DFT results

We ran r²SCAN on Zr3MnRu4 [P4/mmm] and found that its log moment slope with log volume is 0.61 and its hydrostatic bulk modulus is 187 GPa. We ran WC on RhZn7 [Fm-3m] and found that its density of states within about 0.4 eV of the Fermi level is 0.336 states/eV per atom.